Calculated properties

When RbSiH [P21/m] is calculated with r2SCAN+rVV10, the Vzz at the H nucleus is 1.21 ×10²¹ V/m², the η of the EFG at H is 0.03, the size of the H NMR quadrupolar coupling CQ is 0.084 MHz and the highest ν_NQR(H) is 0.063 MHz. When Nb14WPt [Cmmm] is calculated with r²SCAN, the Vzz at the W nucleus is 29.7 ×10²¹ V/m². When Cs2Lu2Sb2S [I4/mmm] is calculated with r2SCAN+rVV10, the Vzz at the Cs nucleus is -3.67 ×10²¹ V/m², the η of the EFG at Cs is 0.00, the size of the Cs NMR quadrupolar coupling CQ is 0.304 MHz, the highest ν_NQR(Cs) is 0.065 MHz, the Vzz at the Lu nucleus is 16.7 ×10²¹ V/m² and the η of the EFG at Lu is 0.97. When Ba5Al5Bi [P-6m2] is calculated with r²SCAN, the Vzz at the Bi nucleus is -0.92 ×10²¹ V/m², the η of the EFG at Bi is 0.00, the size of the Bi NMR quadrupolar coupling CQ is 9.36 MHz and the highest ν_NQR(Bi) is 1.56 MHz. When LaIrPdP2 [P4/nmm] is calculated with r²SCAN, the Vzz at the La nucleus is -1.04 ×10²¹ V/m², the η of the EFG at La is 0.00, the size of the La NMR quadrupolar coupling CQ is 5.17 MHz and the highest ν_NQR(La) is 1.11 MHz. When K3MnCl6 [P21/c] is calculated with r2SCAN+U+rVV10, the Vzz at the Mn nucleus is -5.15 ×10²¹ V/m², the η of the EFG at Mn is 0.10, the size of the Mn NMR quadrupolar coupling CQ is 41.1 MHz and the highest ν_NQR(Mn) is 12.3 MHz. When CuZnGa4 [I4/mcm] is calculated with r²SCAN, the Vzz at the Cu nucleus is -0.57 ×10²¹ V/m², the η of the EFG at Cu is 0.00, the size of the Cu NMR quadrupolar coupling CQ is 3.01 MHz, the highest ν_NQR(Cu) is 1.51 MHz, the Vzz at the Zn nucleus is -4.76 ×10²¹ V/m² and the η of the EFG at Zn is 0.00. When Co2Ni2Pt [C2/m] is calculated with r²SCAN, the Vzz at the Co nucleus is 3.66 ×10²¹ V/m², the η of the EFG at Co is 0.15, the size of the Co NMR quadrupolar coupling CQ is 37.1 MHz, the highest ν_NQR(Co) is 7.94 MHz and the Vzz at the Ni nucleus is -0.52 ×10²¹ V/m².